* Dy6FeTe2 [P-62m]: r²SCAN+rVV10 tellurium 5p occupation number per atom 4.3, normalized first moment of the occupied Te 5p projected density of states about E_F -4.48 eV
* NaFeO6Br [P312]: LDA+U lowest optical phonon frequency at Γ (imaginary shown as negative) 180.1 cm^-1
* Rh8Pd [I4/mmm], (110) surface, 11.4 Å film: WC work function φ 5.03 eV
* C13H14BClN4O4 [P-1]: r²SCAN+rVV10 distance between the nearest hydrogen and oxygen atoms 0.97 Å, distance between the nearest hydrogen and nitrogen atoms 1.03 Å, distance between the nearest carbon and hydrogen atoms 1.08 Å, distance between the nearest carbon and oxygen atoms 1.23 Å, distance between the nearest carbon and nitrogen atoms 1.34 Å, distance between the nearest boron and oxygen atoms 1.36 Å
* CdO (cadmium(II) oxide) [P63/m]: r²SCAN conduction-band density-of-states effective mass 0.16 m0, effective DOS N_c (T = 300 K) 1.6e+18 cm^-3, energy separation to the next conduction band 3.43 eV, effective mass of holes 0.93 m0, effective hole mass for density of states calculations 1.6 m0, valence band effective density of states N_v at room temperature 5.1e+19 cm^-3
* Rh6Al5Si [Immm]: r²SCAN bare plasma frequency ω_pl 4.97 eV, rms electron group velocity at E_F 6.17 ×10⁵ m/s, electrical resistivity times electron MFP 13.4 ×10⁻¹⁶ Ω m², lowest plasma frequency ω_p 4.05 eV, maximum plasma frequency 6.28 eV, resistivity–mean free path product along the best axis 7.74 ×10⁻¹⁶ Ω m²
* largely disordered NiZr/a-HfSiO4: r²SCAN with HSE06 band edges (remark: a learned potential made the glass; doubtful) hole barrier height 4.915 eV
* Y2ScAlO6 [C2/m]: PBEsol0 computed largest energy gap near the Fermi level 6.639 eV, computed energy separation between the highest filled and lowest empty states 6.639 eV
* C30H30ClNO6S [P1]: HSE06 computed bandgap 3.66 eV
* BaIn2O4 [Fd-3m], at 6 GPa: r²SCAN (remark: without LO-TO splitting) maximum zone-center phonon frequency (no LO-TO splitting) 630 cm^-1
* BaThBr6 [Pmma, #51], thorium antisite on the barium site, in the growth limit that most favours this defect: r²SCAN+rVV10 with HSE06 band edges (remark: further charges may be stable) defect formation enthalpy with the Fermi energy at midgap -2.43 eV
* Na2ZnCl4 [Pnma]: r²SCAN effective mass of holes in the a direction 3.3 m0, m*_h,b 3.9 m0, hole effective mass along the c axis 4.1 m0
* Rb2PbZnF6 [Fm-3m]: r²SCAN electron band mass 0.79 m0
* ZrNiRhAl [F-43m]: r²SCAN solar absorptance of an opaque sample 48 %, T_vis of a 10 nm film 32 %, interband ε_2 averaged over 800–2500 nm 51
* LaBS3 [C2/m]: r²SCAN electron band mass 0.99 m0
* Rb4SnO4 [P-1]: r²SCAN electron Fröhlich parameter α_e 3.17, polaron binding energy for electrons 110 meV, polaron mass for electrons 0.82 m0, average longitudinal optical (LO) phonon energy 33 meV
* wurtzite beryllia, oxygen–beryllium divacancy (V_O–V_Be): r²SCAN binding energy E_b (positive = bound) for (V_Be-V_O)^{••} formed from V_Be^{×} + V_O^{••} 1.61 eV, binding energy E_b (positive = bound) for (V_Be-V_O)^{•} formed from V_Be′ + V_O^{••} 2.68 eV, binding energy E_b (positive = bound) for (V_Be-V_O)^{×} formed from V_Be′′ + V_O^{••} 3.77 eV, binding energy E_b (positive = bound) for (V_Be-V_O)′ formed from V_Be′′ + V_O^{•} 2.29 eV, binding energy E_b (positive = bound) for (V_Be-V_O)′′ formed from V_Be′′ + V_O^{×} 0.50 eV
* LiCa2SiN3 [P21/c]: r²SCAN energy offset between the first and second valence bands 0.00 eV
* a-In0.61Ga0.29Sn0.1O1.55: r²SCAN (remark: a learned potential made the glass) low-frequency dielectric constant 13.838
* MgZrTeO6 [P312], ε_biax = +1% in the (11-20) plane: r²SCAN lowest optical phonon frequency at Γ (imaginary shown as negative) 53.80 cm^-1
* LaMgCuP2 [P3m1], holes: HSE06+SOC highest power factor normalised by the relaxation time at room temperature with a Seebeck coefficient of magnitude no less than 100 microvolts per K 7.0 ×10¹⁰ W/(m K² s), highest power factor normalised by the relaxation time at 600 K with a Seebeck coefficient of magnitude no less than 100 microvolts per K 28 ×10¹⁰ W/(m K² s)
* AcAgOS [P4/nmm]: HSE06 computed minimum direct band gap 2.19 eV, computed band gap including spin-orbit coupling 2.12 eV
* ZnSiO3 (zinc metasilicate) [Pnc2], (010) face, t_film = 7.2 Å: optB88-vdW E_vac − E_CBM 3.72 eV
* La2Ni3PtGa4 [P-4m2]: r²SCAN average La Bader charge 1.55 e, average Ni Bader charge -0.58 e, average Pt Bader charge -1.24 e, average Ga Bader charge -0.03 e
* LaRuAl4Ge2 [P4/mmm]: r²SCAN (remark: metallic, and in good metals electrons carry most of the heat) K/G 1.79, longitudinal acoustic velocity 5.61 km s⁻¹, transverse wave speed c_T 3.18 km s⁻¹, average sound velocity 3.53 km s⁻¹, θ_Debye 395 K, minimum lattice thermal conductivity 0.94 W/(m K)
* BaCu2Si2 [I4/mmm]: r²SCAN real part ε_1 of the complex permittivity for 633 nm light 0.55, Im(ε) at 633 nm 10
* Cs3(SeO4)2 [C2]: HSE06 computed minimum direct band gap 2.16 eV
* CaGa2O4 (monocalcium gallate) [Pna21], oxygen monovacancy (V_O), 4a site at (0.09, 0.13, 0.52): r²SCAN with HSE06 band edges (remark: further charges may be stable) zero-phonon line energy E_ZPL for capture of a hole by the defect with charge 0 2.48 eV, structural relaxation energy after a defect of charge 0 captures a hole 1.36 eV, average vibrational quantum for hole capture by a center of charge 0 43 meV, classical NMP hole-capture barrier (initial charge state 0) 0.23 eV, peak photon energy emitted if hole capture by the 0 charge state is radiative 1.12 eV, emission linewidth at room temperature for hole capture by the 0 charge state 0.69 eV
* Cu2InVS4 [Ama2]: HSE06 computed bandgap 2.07 eV
* TlAcF4 [I41/amd]: r²SCAN electron band mass 0.76 m0
* SrCaNb2O7 [Cmcm]: r²SCAN formation energy per atom -3.16 eV per atom
* Cu6TaNbSe8 [F-43m]: r²SCAN elastic tensor component C11 81.3 GPa, elastic tensor component C12 16.4 GPa, elastic tensor component C44 20.4 GPa